Calculated properties

r²SCAN gives amorphous W–Al alloy (71 at.% W and 29 at.% Al) (remark: a learned potential made the glass; some cells are partly ordered; this method failed its lab check) a κ_tot(300 K) of 4.64 W/m-K, a charge-carrier thermal conductivity at 300 K of 4.17 W/m-K and a phonon thermal conductivity at 300 K of 0.47 W/m-K.